VSe4 (C2/c, #15); r²SCAN+rVV10; distance between nearest selenium atoms 2.30 Å; nearest-neighbour V–Se distance 2.53 Å
LaYSn2Sb2O12 (P31m); HSE06; theoretical E_g (direct) 3.722 eV
LaSeS (I4/mmm); r²SCAN; reflectivity for light of wavelength 450 nm 16 %; reflectivity for light of wavelength 550 nm 29 %; reflectivity for light of wavelength 633 nm 54 %; reflectivity for light of wavelength 650 nm 56 %
Al2S3 (I41/amd, #141), P_S defect, Wyckoff site 16h, x = 0, y = 0.02, z = 0.41; r²SCAN with HSE06 band edges (remark: further charges may be stable); free-to-bound emission linewidth at 300 K (electron capture in charge state 0) 0.50 eV
Ga2GeO4 (Ama2, #40); r²SCAN; electric field gradient V_zz at Ga -6.47 ×10²¹ V/m²; Ga-site field-gradient asymmetry parameter 0.59; modulus of the gallium nuclear quadrupole coupling e²Qq/h 26.7 MHz; highest nuclear quadrupole resonance frequency of gallium 14.1 MHz; electric field gradient V_zz at Ge -18.2 ×10²¹ V/m²; Ge-site field-gradient asymmetry parameter 0.18
F-43m CdSe(100) on P-4m2 InGaSb2(001) [zincblende (100)], fit 4; HSE06 (remark: not checked against measurements); E_v(CdSe) - E_v(InGaSb2) -1.26 eV; E_c(CdSe) - E_c(InGaSb2) 0.02 eV
FeZn3 (P63/mmc); r²SCAN; product of resistivity and electron mean free path along the least favourable axis 32.8 ×10⁻¹⁶ Ω m²; current spin polarisation P 80 %
β-Sb2O3; r²SCAN; optical permittivity ε_opt 4.77; optical refractive index 2.18; birefringence Δn 0.197; sub-bandgap reflectance 0.138; electronic polarizability α_e 11.4 Å³ per formula unit; ω_LO,max 714 cm⁻¹ [experimental value: refractive index = 2.35 (orthorhombic, at 589 nm), size of the birefringence = 0.17 (valentinite, single crystal)]
TiNbS4 (P2/m, #10); r²SCAN+rVV10; real relative permittivity (n² − k²) at 633 nm 0.24; imaginary part of the dielectric function at 633 nm 10
YMgO(BO3) (Pnma); r²SCAN; yttrium phonon band centre 206 cm⁻¹; magnesium phonon band centre 275 cm⁻¹; boron phonon band centre 886 cm⁻¹; oxygen phonon band centre 473 cm⁻¹
Cu2B2Se3S (C2, #5); r²SCAN; stiffness matrix element C46 -3.3 GPa
Ba2AuAl7 (P4mm); r²SCAN; average volume of barium atoms by Bader partitioning 26.2 Å^3; average volume of gold atoms by Bader partitioning 35.9 Å^3; average volume of aluminum atoms by Bader partitioning 20.6 Å^3
PbCd3S4 (Cm, #8), biaxially strained by +2% in the (100) plane; HSE06; lowest zone-centre optic mode frequency (negative when imaginary) 27.58 cm⁻¹
Li2ZnSiS2Te2 (C2, #5); PET-OMat-S (machine-learned potential); mean atomic volume 24 Å^3/atom
CaScSn (Pnma, #62); r²SCAN; nearest-neighbour Sc–Sn distance 2.99 Å; nearest-neighbour Ca–Sn distance 3.32 Å
Ag2InAlSe4 (I-4, #82), electrons as charge carriers; HSE06 + spin-orbit coupling; Seebeck coefficient α for a doping density of 1e+18/cm³ at 300 K -248 μV/K; Seebeck coefficient α for a doping density of 1e+19/cm³ at 300 K -91 μV/K; Seebeck coefficient α for a doping density of 1e+20/cm³ at 300 K -24 μV/K
CrTeS4 (P2/m, #10); r²SCAN+rVV10 (remark: may be too low, without LO-TO splitting); maximum phonon frequency 368 cm⁻¹
Y3Au2Al9 (Immm, #71); r²SCAN; reflectivity for light of wavelength 450 nm 59 %; reflectivity for light of wavelength 550 nm 61 %; reflectivity for light of wavelength 633 nm 57 %; reflectivity for light of wavelength 650 nm 57 %
Rb5PtAs2 (P63/mmc, #194); r²SCAN+rVV10; nearest-neighbour Pt–As distance 2.41 Å; nearest-neighbour Rb–Pt distance 3.39 Å; nearest-neighbour Rb–As distance 3.44 Å
Ba2Pt3ZnSn4 (P-4m2, #115); r²SCAN; L* (CIELAB colour) 81; a* coordinate in CIELAB color space -2; yellowness (b*) 15; C* 15
Ni8Zn (I4/mmm, #139), under uniaxial strain of +1% in the [110] direction; PET-OMat-S (machine-learned potential); energy relative to the unstrained structure 0.469 meV per atom; uniaxial tensile stress (negative in compression) 1.380 GPa
Li8PtO6 (R-3, #148), T = 300 K; r²SCAN; lattice thermal conductivity 5.2 W/mK; lattice thermal conductivity κ_l in the absence of isotopic disorder 5.2 W/mK; lattice thermal conductivity κ_L for 100 nm grains 4.0 W/mK; phonon thermal diffusivity 1.5 mm²/s; isochoric heat capacity per unit volume 3.51 MJ/(m³ K); heat-capacity-weighted anharmonic linewidth-to-frequency ratio in percent 4.1
ilmenite-type LiNbO3 (R-3, #148), under uniaxial strain of +0.75% in the [1-100] direction; r²SCAN (remark: doubtful); harmonic mean of the directional hole effective masses 1.758 mₑ
K3RbIn2Sb2 (Pm, #6); r²SCAN (remark: without LO-TO splitting); top zone-centre optical mode 178 cm⁻¹
Y4C7 (P21/c, #14); r²SCAN + spin-orbit coupling (remark: The undoped crystal's own electrons and holes change the coefficient by 10 μV/K or more up to 10¹⁹ per cm³ at 300 K, up to 10²⁰ at 600 K and up to 10²⁰ at 900 K, and the second set's often at heavier doping and lower temperature too. Those values, of which some even have their sign reversed, hang on the gap, and on giving electrons and holes the same relaxation time. r2SCAN usually makes a gap too narrow. HSE06 gives these bands a gap of 0.33 eV); undoped σ/τ along the least conducting axis at 300 K 0.071 ×10¹⁸ per Ω m s; undoped σ/τ along the least conducting axis at 600 K 0.32 ×10¹⁸ per Ω m s; undoped σ/τ along the least conducting axis at 900 K 0.82 ×10¹⁸ per Ω m s
NaBa2OsO6 (Fm-3m); r²SCAN; stiffness matrix element C11 162 GPa; stiffness matrix element C12 60.3 GPa; stiffness matrix element C44 48.5 GPa
Ti7MnAl24 (P4mm, #99); PBEsol+DMFT at 600 K with a fixed double counting; magnetic-ion contribution to the states at the poorer edge of the DMFT gap (0 if there is no gap or a wide band sets it) 0.00 %
CdIn4As4Se (R3m); r²SCAN+rVV10; energy above the convex hull 8 meV per atom; E_coh per atom 3.11 eV/atom; density 5.60 g/cm³
LaIrIn4 (Pmma, #51); r²SCAN; imaginary part of the dielectric constant due to interband transitions at 0.5 eV 27; imaginary part of the dielectric constant due to interband transitions at 0.75 eV 29; imaginary part of the dielectric constant due to interband transitions at 1 eV 33; imaginary part of the dielectric constant due to interband transitions at 1.25 eV 41; imaginary part of the dielectric constant due to interband transitions at 1.5 eV 39; imaginary part of the dielectric constant due to interband transitions at 2 eV 31
Rb6OTe2 (P-3m1); r²SCAN+rVV10; phonon free energy F_ph(50 K) 15 meV per atom; phonon free energy F_ph(100 K) 5 meV per atom; phonon free energy F_ph(200 K) -30 meV per atom; phonon free energy F_ph(298 K) -76 meV per atom; phonon free energy F_ph(600 K) -263 meV per atom; phonon free energy F_ph(1000 K) -571 meV per atom
YBiO4 (P2/c, #13), O_i defect; HSE06; transition level ε(+2/0) measured from the VBM 1.32 eV; transition level ε(+2/0) measured down from the CBM 0.84 eV
CaCu2Sb2 (P4/nmm, #129); r²SCAN; formation energy per atom -0.4 eV/atom